We ran PET-OMat-S (machine-learned potential) on ZrAuAg2 (I4/mmm) and found that its lowest ω_opt(Γ) (< 0 if imaginary) is 92.60 cm⁻¹.

When anti-K2NiF4-type K4OBr2 (+3% [110] uniaxial strain) is calculated with DFT-PBEsol (remark: doubtful), the mh* (harmonic average over directions) is 1.467 m0.

When orthorhombic Pb2MnWO6 (Pnma, orthorhombic) is calculated with r²SCAN+U, the electron effective mass m* is 3.90 m0.

When Mg2AuGe (Pmmn, orthorhombic) is calculated with DFT (r2SCAN), the ΔHf is -0.3 eV atom⁻¹.

When WFeB (Pnma, orthorhombic) is calculated with DFT (r2SCAN), the average volume per atom is 10 Å3/atom.

We ran r²SCAN+rVV10 on a film of CoAl (110) on AlN (10−10) and found that its interface distance d_int is 2.01 Å.

We ran DFT (r2SCAN) on the (101) surface plane of LaOs2Si2 (I4/mmm, tetragonal) (Si termination above Os) and found that its surface energy is 2.2 J/m².

We ran DFT (r2SCAN) on Cr2S3 (P-31c, trigonal) (for T = 600 K) and found that its κ_lat (a axis) is 7.1 W m⁻¹ K⁻¹, its κL along b is 7.1 W m⁻¹ K⁻¹ and its κ_lat (c axis) is 4.8 W m⁻¹ K⁻¹.

We ran DFT (r2SCAN) on MgNiSn4 (I4/mcm, tetragonal) and found that its interband imaginary permittivity ε″ at 0.5 eV is 103, its interband imaginary permittivity ε″ at 0.75 eV is 73, its interband imaginary permittivity ε″ at 1 eV is 46, its interband imaginary permittivity ε″ at 1.25 eV is 38, its interband imaginary permittivity ε″ at 1.5 eV is 36 and its interband imaginary permittivity ε″ at 2 eV is 36.

We ran DFT (r2SCAN) on SrGeO3 (P212121, orthorhombic) (remark: without LO-TO splitting) and found that its top zone-centre optical mode is 814 cm⁻¹.

When Ni(111) on GeO2(100) (rutile structure) is calculated with r²SCAN+rVV10 with HSE06 band edges, the electron injection barrier is -0.112 eV.

We ran DFT (r2SCAN) on Ca3Al3SbSi2O14 (P321, trigonal) and found that its directionally averaged linear thermal expansion coefficient αL at 1000 K is 9.4 ppm/K and its directionally averaged linear thermal expansion coefficient αL at 1300 K is 9.6 ppm/K.